Calculated properties

H in Ir-doped Rh (10 ppm Ir, 175 °C, −1.5 GPa)
functional: PBE with harmonic solubility and trapping
remark: positive pressure is hydrostatic tension
log10 of the apparent Sieverts constant in mol m⁻³ Pa^(−1/2): -3.12